According to GGA-PBEsol, SrGeTa2O8 (space group C2/m) (on the lattice of SrGeV2O8) has a lowest optical phonon at the zone centre (negative if imaginary) of 16.21 cm⁻¹, a mean electronic relative permittivity of 3.664 and a long-wavelength refractive index (mean over directions) of 1.914. At the r2SCAN meta-GGA level, HgTl$_2$PbCl$_4$ (space group C2/m, No. 12) (-3% biaxial strain in the (100) plane, other dimensions held) shows a lowest optical phonon at the zone centre (negative if imaginary) of 23.84 cm⁻¹, a mean electronic relative permittivity of 5.022 and a long-wavelength refractive index (mean over directions) of 2.241. According to r2SCAN meta-GGA, Be2Cd3SeS4 (space group Cm) has a lowest optical phonon at the zone centre (negative if imaginary) of 41.80 cm⁻¹, a mean electronic relative permittivity of 5.530 and a long-wavelength refractive index (mean over directions) of 2.352. According to GGA-PBEsol, AgNaSn$_2$Cl$_6$ (space group R3, No. 146) has a lowest optical phonon at the zone centre (negative if imaginary) of 39.81 cm⁻¹, a mean electronic relative permittivity of 4.164, a long-wavelength refractive index (mean over directions) of 2.041 and a birefringence (extraordinary less ordinary index) of -0.040. According to rVV10, Cr$_2$CoGe (space group P4/mmm, No. 123) has a lowest optical phonon at the zone centre (negative if imaginary) of 120.9 cm⁻¹. At the PET-OMat-S (machine-learned potential) level, Ni$_2$CuGa$_3$ (space group P$\bar{3}$m1, No. 164) shows a lowest optical phonon at the zone centre (negative if imaginary) of 78.34 cm⁻¹. At the HSE06 hybrid DFT level, MgAgZn (space group Imma, No. 74) shows a lowest optical phonon at the zone centre (negative if imaginary) of 37.74 cm⁻¹. According to HSE06 hybrid DFT, Fr2CsBiH2F4 (space group I4/mmm) has a lowest optical phonon at the zone centre (negative if imaginary) of -162.4 cm⁻¹. At the DFT-LDA level, Cs$_2$AgAuTe$_2$ (space group P$\bar{6}$m2, No. 187) shows a lowest optical phonon at the zone centre (negative if imaginary) of 34.32 cm⁻¹. According to PET-MAD-S 1.6 (machine-learned potential), GaAl$_3$BAs$_5$ (space group R3m, No. 160) has a lowest optical phonon at the zone centre (negative if imaginary) of 51.10 cm⁻¹. According to r2SCAN meta-GGA, Sc3SeS (space group P2/m) has a lowest optical phonon at the zone centre (negative if imaginary) of 112.4 cm⁻¹. At the GGA-PBEsol level, ordered Ga$_{1.5}$Al$_{0.5}$NSb (space group P3m1, No. 156) (remark: doubtful: it relaxed to a cell whose proportions differ from the given one's by over 8%) shows a lowest optical phonon at the zone centre (negative if imaginary) of -30.17 cm⁻¹. According to GGA-PBEsol, Ge$_4$MgSSe$_4$ (space group R3m, No. 160) has a lowest optical phonon at the zone centre (negative if imaginary) of 26.05 cm⁻¹. At the GGA-PBEsol level, Al2In2PAsSb2 (space group Fmm2) shows a lowest optical phonon at the zone centre (negative if imaginary) of 56.85 cm⁻¹. According to PET-MAD-S 1.6+D3(BJ) (machine-learned potential), ordered Cd$_{0.5}$Hg$_{0.5}$Se (space group Cm, No. 8) (+1.5% biaxial strain in the (001) plane, other dimensions held) has a lowest optical phonon at the zone centre (negative if imaginary) of 18.42 cm⁻¹. At the PET-OMat-S (machine-learned potential) level, LaTi$_2$InC (space group P4/mmm, No. 123) shows a lowest optical phonon at the zone centre (negative if imaginary) of -36.11 cm⁻¹.